{"formula": "ZrIBr", "sg": "P21/m", "xc": "r²SCAN+rVV10", "hole density of states mass [m_e]": 1.3, "effective density of valence states at 300 K [per cm³]": 3.9e+19, "distance to the next valence band [eV]": 0.54}